DFT results

Within r²SCAN, monoclinic NiP4 in C2/m is found to have an elastic constant (C46) of 28.7 GPa.

Cu2SF in Imma was studied in r²SCAN, where its elastic constant (C11) equals 191 GPa, its elastic constant (C12) equals 84.4 GPa, its elastic constant (C13) equals 42.3 GPa, its elastic constant (C22) equals 136 GPa, its elastic constant (C23) equals 51.3 GPa and its elastic constant (C33) equals 31.1 GPa.

monoclinic RuCrCa2O6 in P21/c was studied in r2SCAN+U, where its elastic constant (C11) equals 291 GPa, its elastic constant (C12) equals 148 GPa, its elastic constant (C13) equals 109 GPa, its elastic constant (C22) equals 298 GPa, its elastic constant (C23) equals 108 GPa and its elastic constant (C33) equals 343 GPa.

monoclinic AlNbO4 in C2/m was studied in r²SCAN, where its elastic constant (C44) equals 61.0 GPa, its elastic constant (C55) equals 67.6 GPa, its elastic constant (C66) equals 59.1 GPa, its elastic constant (C15) equals -6.4 GPa, its elastic constant (C25) equals 10.1 GPa and its elastic constant (C35) equals 3.5 GPa.

Within r²SCAN, monoclinic Ca5Si2N6 in C2/m is found to have an elastic constant (C44) of 48.9 GPa, an elastic constant (C55) of 70.1 GPa, an elastic constant (C66) of 35.5 GPa, an elastic constant (C15) of -2.4 GPa, an elastic constant (C25) of -24.6 GPa and an elastic constant (C35) of 11.5 GPa.

tetragonal ZnCuYSi2 in I-4m2 was studied in r²SCAN, where its elastic constant (C11) equals 191 GPa, its elastic constant (C12) equals 47.1 GPa, its elastic constant (C13) equals 82.3 GPa, its elastic constant (C33) equals 183 GPa, its elastic constant (C44) equals 55.5 GPa and its elastic constant (C66) equals 51.6 GPa.

Within r²SCAN, cubic zirconium pyrophosphate (ZrP2O7) in Pa-3 is found to have an elastic constant (C11) of 238 GPa, an elastic constant (C12) of 86.0 GPa and an elastic constant (C44) of 39.1 GPa.

Within r²SCAN, orthorhombic ScY2N3 in Immm is found to have an elastic constant (C44) of 139 GPa, an elastic constant (C55) of 126 GPa and an elastic constant (C66) of 141 GPa.